| formula | symmetry | case | theory | result |
|---|---|---|---|---|
| Bi<sub>2</sub>Te<sub>3</sub> | - | nanosheet | r²SCAN | IP 5.5 eV |
| SrBi2Ta2O9 | I4/mmm | (103) surface, ending in half a plane of SrO2 over TaO3, from the bulk band edges | HSE06 | surface IP 6.5 eV |
| InSi4P | C2 | (100) surface | r²SCAN | surface IP 4.7 eV |
| Ag2SiS3 | Cmc21 | (110) surface, ending in 2 S over Si, from the bulk band edges | HSE06 | surface IP 6.4 eV |
| HfSnO<sub>4</sub> | Cmmm | (100)-oriented surface, O termination above HfSnO<sub>2</sub>, from the bulk band edges | HSE06 | surface IP 8.7 eV |
| BaAlSnH | - | slab cut parallel to the (11-20) plane, thickness ≈ 11 Å, indices referred to the ordered cell, F substituted for the outermost H | WC | IP 3.7 eV |
| GaRhF<sub>6</sub> | R-3 | (10-11)-oriented surface, a half layer of Ga termination above F, from the bulk band edges | r²SCAN | surface IP 7.1 eV |
| NaBeAs | P6<sub>3</sub>/mmc | (0001)-oriented surface | r²SCAN+rVV10 | surface IP 1.9 eV |
| Sr<sub>3</sub>WO<sub>6</sub> | C2/m | (110)-oriented surface, a half layer of Sr termination above O, from the bulk band edges | r²SCAN | surface IP 3.7 eV |
| (110) tetragonal NaGaTe2 surface | I4/mcm, tetragonal | - | r²SCAN+rVV10 | surface IP 4.0 eV |
| CoPO<sub>3</sub>F·3H<sub>2</sub>O | P-1 | (101)-oriented surface, O termination above FH, from the bulk band edges | HSE06 | surface IP 6.7 eV |
| HgTeCl | - | nanosheet | HSE06 | IP 5.8 eV |